Computed values

## Hf2Si4Ta3 (P21/c), neutral Si-site vacancy (next to 4 Hf, 1 Si and 4 Ta), 36-atom cell, from the pure elements
HSE06 hybrid DFT results
remark: doubtful: it includes the strain energy of another functional's geometry
formation energy: 2.62 eV

## Al3Ga4InN8 (P3m1), neutral In on the Ga site (site 1 of 4), 48-atom cell, from the pure elements
r2SCAN meta-GGA results
formation energy: 1.53 eV